C₁₀H₈N₂O₂S (space group P1̄) by r2SCAN+rVV10 shifted to the HSE06 gap → n(589 nm) at 45° from the a axis 1.62, RI at 589 nm (36° from the c axis) 1.92, n(589 nm) at 46° from the a axis 2.22
Rb₂VS₃ (space group Cmcm) by r2SCAN+rVV10 shifted to the HSE06 gap → refractive index for 589 nm light polarised parallel to the a-axis 2.23, refractive index along the b axis at 589 nm 2.85, refractive index nc at 589 nm 3.48
RbHS₃ (space group P2₁) by r2SCAN+rVV10 shifted to the HSE06 gap → RI at 589 nm (28° from the c axis) 1.92, refractive index along the b axis at 589 nm 2.12, n(589 nm) at 12° from the a axis 2.25
ZnN₂F₂ (space group P3̄m1) by r2SCAN+rVV10 shifted to the HSE06 gap → ordinary refractive index at 589 nm 1.43, refractive index nc at 589 nm 1.54
CoBrF (space group C2/m) by r2SCAN+U+rVV10 shifted to the HSE06 gap → n(589 nm) at 5° from the a axis 1.88, n(589 nm) nearly ⊥ ab 1.90, refractive index along the b axis at 589 nm 1.91
NaLaScNbO₆ (space group C2/m) by r2SCAN shifted to the HSE06 gap → n(589 nm) nearly ⊥ ab 2.08, n(589 nm) at 6° from the a axis 2.12, refractive index along the b axis at 589 nm 2.13
PrDyS3 (space group Pnma) by r2SCAN shifted to the HSE06 gap → refractive index for 589 nm light polarised parallel to the a-axis 2.81, refractive index along the b axis at 589 nm 2.86, refractive index nc at 589 nm 2.85
C21H28Cl6O3 (space group P1) by r2SCAN+rVV10 shifted to the HSE06 gap → 589 nm refractive index along an indicatrix axis inclined at 36° to b 1.64, RI at 589 nm (24° from the c axis) 1.75, n(589 nm) at 34° from the a axis 1.76
Cs₂RhBr₅ (space group I4mm) by r2SCAN+rVV10 shifted to the HSE06 gap → ordinary refractive index at 589 nm 2.20, refractive index nc at 589 nm 1.90
CsNpNbO6 (space group Imma) by r2SCAN shifted to the HSE06 gap → refractive index for 589 nm light polarised parallel to the a-axis 2.24, refractive index along the b axis at 589 nm 2.19, refractive index nc at 589 nm 2.19
MnTh₂N₄ (space group I4/mmm) by r2SCAN shifted to the HSE06 gap → ordinary refractive index at 589 nm 3.77, refractive index nc at 589 nm 3.61
KNa(O₂)₃ (space group P1̄) by r2SCAN shifted to the HSE06 gap → RI at 589 nm (8° from the c axis) 0.45, 589 nm refractive index along an indicatrix axis inclined at 54° to b 1.06, 589 nm refractive index along an indicatrix axis inclined at 36° to b 2.93
NaPbCrCl₆ (space group P3̄1c) by r2SCAN+U+rVV10 shifted to the HSE06 gap → ordinary refractive index at 589 nm 2.00, refractive index nc at 589 nm 1.92
K2Li4AsP (space group Pmm2) by r2SCAN shifted to the HSE06 gap → refractive index for 589 nm light polarised parallel to the a-axis 2.52, refractive index along the b axis at 589 nm 2.82, refractive index nc at 589 nm 2.78
C₈H₁₂N₂O₄ (space group P1̄) by r2SCAN+rVV10 shifted to the HSE06 gap → n(589 nm) at 45° from the a axis 1.60, 589 nm refractive index along an indicatrix axis inclined at 41° to b 1.63, refractive index at 589 nm in another direction 45° from the a axis 1.70
(NH₄)₃(HSO₄)(SO₄) (space group C2) by r2SCAN+rVV10 shifted to the HSE06 gap → RI at 589 nm (22° from the c axis) 1.54, refractive index along the b axis at 589 nm 1.54, n(589 nm) at 29° from the a axis 1.55; vs experiment: (NH4)3(HSO4)(SO4) (letovicite, C2/c): refractive index = 1.526 (single crystal, at 589 nm, single listed index)
KBrF₆ (space group R3̄m) by r2SCAN shifted to the HSE06 gap → ordinary refractive index at 589 nm 1.76, refractive index nc at 589 nm 1.79
MgHgSe2 (space group Pna21) by r2SCAN+rVV10 shifted to the HSE06 gap → refractive index for 589 nm light polarised parallel to the a-axis 2.78, refractive index along the b axis at 589 nm 2.80, refractive index nc at 589 nm 2.83
C12H18N2O4 (space group P21) by r2SCAN+rVV10 shifted to the HSE06 gap → refractive index along the b axis at 589 nm 1.60, RI at 589 nm (32° from the c axis) 1.66, n(589 nm) at 20° from the a axis 1.68
CdCN₂ (space group R3̄m) by r2SCAN shifted to the HSE06 gap → ordinary refractive index at 589 nm 1.80, refractive index nc at 589 nm 2.53
LuPuO4 (space group P4/mmm) by r2SCAN shifted to the HSE06 gap → ordinary refractive index at 589 nm 3.35, refractive index nc at 589 nm 2.76
Li₂LaAcF₈ (space group I4̄) by r2SCAN shifted to the HSE06 gap → ordinary refractive index at 589 nm 1.49, refractive index nc at 589 nm 1.51
CuMoF6 (space group I4/mmm) by r2SCAN+U shifted to the HSE06 gap → ordinary refractive index at 589 nm 1.64, refractive index nc at 589 nm 1.52
Na₄CaP₆O₁₈ (space group C2/c) by r2SCAN shifted to the HSE06 gap → n(589 nm) at 46° from the a axis 1.55, refractive index along the b axis at 589 nm 1.55, RI at 589 nm (40° from the c axis) 1.58; vs experiment: Na4CaP6O18 (phase not stated): refractive index = 1.581 (at 589 nm, greatest principal value)
CsRb3Mg2Pb2 (space group Pm) by r2SCAN shifted to the HSE06 gap+SOC → n(589 nm) at 52° from the a axis 2.71, refractive index along the b axis at 589 nm 2.98, RI at 589 nm (37° from the c axis) 2.15
Sr₄PbCeO₈ (space group P2/m) by r2SCAN shifted to the HSE06 gap → n(589 nm) at 3° from the a axis 2.03, n(589 nm) nearly ⊥ ab 2.08, refractive index along the b axis at 589 nm 2.09
Y₃ScTe₆ (space group R3̄) by r2SCAN+rVV10 shifted to the HSE06 gap → ordinary refractive index at 589 nm 3.37, refractive index nc at 589 nm 3.38
SrMg5P4 (space group P-3m1) by r2SCAN shifted to the HSE06 gap → ordinary refractive index at 589 nm 2.96, refractive index nc at 589 nm 3.09
Na₅GeP₃ (space group P2₁/c) by r2SCAN shifted to the HSE06 gap → 589 nm index of refraction with vibration direction approximately normal to (100) 3.03, refractive index along the b axis at 589 nm 3.11, RI at 589 nm (8° from the c axis) 3.20
Li6Np2O7 (space group P-1) by r2SCAN shifted to the HSE06 gap → RI at 589 nm (25° from the c axis) 1.77, n(589 nm) at 24° from the a axis 1.89, 589 nm refractive index along an indicatrix axis inclined at 9° to b 1.94
Sr₂MgH₆ (space group P3̄m1) by r2SCAN shifted to the HSE06 gap → ordinary refractive index at 589 nm 2.08, refractive index nc at 589 nm 2.11
CdI2 (space group R-3m) by r2SCAN shifted to the HSE06 gap+SOC → ordinary refractive index at 589 nm 2.36, refractive index nc at 589 nm 2.33; vs experiment: CdI2 (phase not stated): refractive index = 2.7 (at 600 nm)